First-principles data

MgCdZr2Zn2 [Imma, orthorhombic]
functional: PBEsol
cell volume V: 451.7 Å³
number of formula units Z: 4
volume per atom: 18.82 Å³

ZrSi5N8 [Pm]
functional: GFN1-xTB (tight binding)
unit-cell volume (14 atoms): 168.2 Å³